compound, space group, case, functional, result
Mg4O18Rb3Sb5, C2, spin-paired calculation, r2SCAN+rVV10, atomic volume 16.5 A^3/atom
MgPtSi, F-43m, "wavelength: 633, thickness: 10", DFT-PBEsol, average C_abs/V of a small sphere in water (λ = 400–700 nm) 41.1 μm² per μm³; average C_abs/V of a small sphere in water (λ = 700–1350 nm) 2.0 μm² per μm³; ⟨ε_2^inter⟩ (λ = 800–2500 nm) 21.2